[r²SCAN+U] SrV₂O₅ (C2/c) (remark: not an altermagnet, but too close in energy to one to be ranked): current spin polarization P (maximized over direction) = 0.00 %, largest altermagnetic splitting between spin-up and spin-down bands = 0.00 eV, avg. altermagnetic splitting ΔE_avg = 0.000 eV
[r²SCAN with hybrid band edges] a-Y₂O₃ on top of Si(100) (remark: a learned potential made the glass; this method failed its lab check): valence-edge offset (barrier for holes) = 2.94 eV, CBM of the insulator above the VBM of the semiconductor = 2.65 eV [observed: the interface of Si with Y2O3: valence band offset 1.6 eV (Si's edge is the higher, film, XPS)]
[DFT (r2SCAN)] Ag₂AuZn (P4/mmm): perceptual lightness L* = 89, CIELAB a* = 4, CIELAB yellow-blue coordinate b* = 5, colour coordinate C* (CIELAB) = 7
[DFT (r2SCAN)] Ca₄PdZn₃ (Pmm2): perceptual lightness L* = 86, CIELAB a* = -5, CIELAB yellow-blue coordinate b* = 7, colour coordinate C* (CIELAB) = 9
[vdW-DF3-opt2] SnGe₂ (Imma), (110)-oriented surface, 8.0 Å layer with hydrogen surface passivation (remark: doubtful: it includes the strain energy of another functional's geometry): surface energy referenced to the bulk and molecular H₂ = 0.507 J/m2
[revTPSS] ordered Ge₁.₂₅Si₁.₇₅C (Pm), under an applied pressure of 15 GPa: density of states within about 0.4 eV of the Fermi energy = 0.114 states/eV per atom
[BEEF-vdW] Sn₃Se₄Te₂ (P3̄m1): heat of formation = -0.23 eV per atom
[r²SCAN with HSE06 band edges] orthorhombic scandium tungstate, vanadium atom occupying a scandium lattice site: number of unpaired spins in charge state +2 = 0.00, number of unpaired spins in charge state +1 = 1, number of unpaired spins in charge state 0 = 2, number of unpaired spins in charge state -1 = 3
[r²SCAN with HSE06 band edges] KZn2(BO3)Cl2 (R32), Al on Zn's site, in the growth that favours it most (remark: further charges may be stable): defect formation enthalpy with the Fermi energy at midgap = 0.39 eV
[r²SCAN+rVV10] CaAl₂(CO₃)₂(OH)₄·4H₂O (P1̄): m_e* at 10° from a = 0.60 mₑ, m_e* (11° from c*) = 0.63 mₑ, m_e* at 4° from the (010) plane normal = 0.95 mₑ
[hybrid DFT (HSE06)] Na₃ErCl₆ (P2₁/c) (remark: 4f levels left out): calculated min. direct gap = 6.81 eV
[r²SCAN+U] Li₃Cr₃GeO₈ (R3̄m): largest sphere-integrated spin magnetisation = 2.44 μ_B